Computed values

* EuRhSi3 (#107): DFT-PBEsol volume of the conventional unit cell (10 atoms) 170.1 Å³
* SrNi3In2 (#191): DFT-r2SCAN volume of the conventional unit cell (Z = 1) 110.7 Å³, volume per atom 18.45 Å³